| Compound | Space group | Case | Functional | Energy of cleavage [J/m2] |
|---|---|---|---|---|
| YClBr2 | C2/m | sheet, 2 layers | rVV10 | 0.20 |
| InSbTe3 | P2/m | sheet, 2 layers | r2SCAN+D3(BJ) | 0.33 |
| triclinic NbSeSI$_{2}$ | P$\bar{1}$ | free-standing 2D crystal, 2L | HSE06+D3 | 0.19 |
| CdI2 | P-3m1 | sheet, 1 layer | r2SCAN+D3(BJ) | 0.19 |
| tetragonal Cu$_{2}$Bi$_{2}$O$_{2}$SSe | P4mm | free-standing 2D crystal, 3L | r2SCAN+D3(BJ) | 2.73 |
| orthorhombic PtS$_{2}$ (platinum disulfide) | Pbca | free-standing 2D crystal, 4L | SCAN+rVV10 | 0.34 |
| rhombohedral InS (indium monosulfide) | R$\bar{3}$m | free-standing 2D crystal, 3L | PET-MAD-S 1.6+D3(BJ) (machine-learned potential) | 0.32 |
| monoclinic Bi$_{2}$Sb$_{2}$S$_{3}$Te$_{3}$ | Pm | free-standing 2D crystal, 2L | PET-OMat-S+D3(BJ) (machine-learned potential) | 0.34 |
| orthorhombic ZrSnS$_{3}$Se | Pmn2$_{1}$ | free-standing 2D crystal, 1 ML | HSE06+D3 | 0.22 |
| trigonal Ga$_{2}$TeS | P$\bar{3}$m1 | free-standing 2D crystal, 2L | r2SCAN+D3(BJ) | 0.26 |
| CdI2-type silicon disulfide | P$\bar{3}$m1 | free-standing 2D crystal, 1 ML | PET-OMat-S+D3(BJ) (machine-learned potential) | 0.32 |
| rhombohedral RaGa$_{2}$Br$_{6}$ | R3 | free-standing 2D crystal, 1 ML | r2SCAN+D3(BJ)+SOC | 0.15 |
| triclinic ScSe$_{2}$ | P$\bar{1}$ | free-standing 2D crystal, 1 ML | rVV10 | 0.46 |
| trigonal GeSeTe | P3m1 | free-standing 2D crystal, 4L | r2SCAN+D3(BJ) | 0.36 |
| monoclinic VCdI$_{4}$ | C2/m | free-standing 2D crystal, 2L | MACE-MPA-0+D3(BJ) (machine-learned potential) | 0.24 |
| rhombohedral InTe (indium monotelluride) | R$\bar{3}$m | free-standing 2D crystal, 1 ML | r2SCAN+D4+SOC | 0.19 |
| rhombohedral HfZr$_{3}$S$_{8}$ | R$\bar{3}$m | free-standing 2D crystal, 3L | HSE06+D3 | 0.24 |
| FePbO3 | R-3 | sheet, 2 layers | r2SCAN+rVV10 | 0.23 |
| Ge2SeTe | Pmc21 | sheet, 1 layer | rev-vdW-DF2 | 0.40 |
| InGa5TeSe5 | Cm | sheet, 1 layer | rVV10 | 0.31 |
| monoclinic KOsOBr$_{4}$ | C2/m | free-standing 2D crystal, 1 ML | vdW-DF-cx | 0.35 |
| monoclinic W$_{3}$S$_{4}$Te$_{2}$ | Cm | free-standing 2D crystal, 1 ML | SevenNet-0+D3(BJ) (machine-learned potential) | 0.58 |
| monoclinic BiAs$_{3}$S$_{6}$ | P2$_{1}$/m | free-standing 2D crystal, 2L | PET-OMAD-S+D3(BJ) (machine-learned potential) | 0.92 |
| NbNiTe5 | Cmcm | sheet, 2 layers | r2SCAN+D3(BJ) | 0.45 |